{"formula": "NbMo3", "sg": "#2", "xc": "GGA-PBEsol", "unit cell volume (8 atoms) [Å³]": 126.4}
{"formula": "AuZnInSe3", "sg": "#1", "xc": "GGA-PBEsol", "unit cell volume [Å³]": 152.8, "number of formula units Z": 1, "volume per atom [Å³]": 25.47}